Computed values

We ran DFT-r2SCAN on the complex formed by yttrium-site hafnium and oxygen-site nitrogen in C-type yttrium oxide and found that its ε(+1/+3) − E_v is 0.56 eV, its ε(0/+1) − E_v is 1.34 eV and its ε(-1/0) − E_v is 4.65 eV. When N on O's site in ZrSiO4 (I41/amd) is calculated with DFT-HSE06 (remark: the host may rearrange around N_O(+4)), the ε(+2/+4) − E_v is 1.07 eV and the E_c − ε(+2/+4) is 5.38 eV. We ran r2SCAN with HSE06 band edges on F on O's site in InSiO3 (P-31m) and found that its ε(0/+1) − E_v is 3.25 eV and its E_c − ε(0/+1) is 1.10 eV. We ran r2SCAN+rVV10 with HSE06 band edges on selenium-site chlorine in AgAuTeSe₃ (#11) (Wyckoff position 2e at (0.4, 0.25, 0.35)) (remark: further charges may be stable) and found that its ε(0/+1) − E_v is 0.20 eV and its E_c − ε(0/+1) is 0.02 eV. When an antimony self-interstitial in ScSbSe₃ (#160) is calculated with r2SCAN+rVV10 with HSE06 band edges (remark: further charges may be stable), the ε(-2/-1) − E_v is 0.75 eV and the E_c − ε(-2/-1) is 0.49 eV. We ran r2SCAN+rVV10 with HSE06 band edges on tellurium-site antimony in InSiTe₃ (#12) (on the 8j site with fractional coordinates 0.24, 0.17, 0.74) and found that its ε(0/+1) − E_v is 0.35 eV, its E_c − ε(0/+1) is 0.75 eV, its ε(-1/0) − E_v is 0.43 eV and its E_c − ε(-1/0) is 0.67 eV. When oxygen-site carbon in Pb₂B₂O₅ (#1) (Wyckoff position 1a (0.9, 0.43, 0.41)) is calculated with DFT-HSE06 (remark: further charges may be stable), the ε(-2/0) − E_v is 2.56 eV and the E_c − ε(-2/0) is 1.21 eV. We ran DFT-HSE06 on an oxygen monovacancy in TiSn₇O₁₆ (#71) (Wyckoff position 8l (0, 0.19, 0.12)) (remark: further charges may be stable) and found that its ε(0/+2) − E_v is 2.60 eV and its E_c − ε(0/+2) is 0.79 eV. When V vacancy in zircon-type LuVO4 (I41/amd) is calculated with r2SCAN with HSE06 band edges (remark: further charges may be stable), the ε(+1/+2) − E_v is 1.76 eV, the E_c − ε(+1/+2) is 2.72 eV, the ε(-1/+1) − E_v is 2.99 eV and the E_c − ε(-1/+1) is 1.49 eV. We ran r2SCAN with HSE06 band edges on lithium-site tantalum in ferroelectric lithium niobate (#161) (remark: further charges may be stable) and found that its ε(+3/+4) − E_v is 4.10 eV and its E_c − ε(+3/+4) is 0.93 eV. When oxygen-site fluorine in Bi₂WO₄(TeO₃)₂ (#15) (on the 8f position with (x, y, z) = (0.22, -0.0, 0.45)) is calculated with r2SCAN+rVV10 with HSE06 band edges, the ε(-1/+1) − E_v is 2.73 eV and the E_c − ε(-1/+1) is 1.17 eV. We ran DFT-HSE06 on indium-site chromium in Ag₂In₂Se₃S (#5) and found that its ε(0/+1) − E_v is 0.11 eV, its E_c − ε(0/+1) is 1.06 eV, its ε(-1/0) − E_v is 1.02 eV and its E_c − ε(-1/0) is 0.15 eV. We ran r2SCAN with HSE06 band edges on oxygen-site chlorine in orthorhombic perovskite strontium hafnate (#62) (4c lattice site at (0.48, 0.25, 0.57) in reduced coordinates) and found that its ε(0/+1) − E_v is 5.85 eV and its E_c − ε(0/+1) is 0.01 eV. When a barium monovacancy in Ba₂SrTeO₆ (#148) is calculated with r2SCAN with HSE06 band edges (remark: further charges may be stable), the ε(-2/-1) − E_v is 1.37 eV and the E_c − ε(-2/-1) is 3.91 eV. We ran DD-RSH-CAM on a chlorine monovacancy in CdC₄N₂H₄Cl₂ (#12) (remark: further charges may be stable) and found that its ε(0/+1) − E_v is 4.57 eV, its E_c − ε(0/+1) is 1.16 eV, its ε(-1/0) − E_v is 4.85 eV and its E_c − ε(-1/0) is 0.88 eV. We ran DFT-r2SCAN on oxygen-site sulfur in baddeleyite-type hafnium oxide (remark: the host may rearrange around S_O(+6); S_O(+6) may not be converged) and found that its ε(+4/+6) − E_v is 0.22 eV.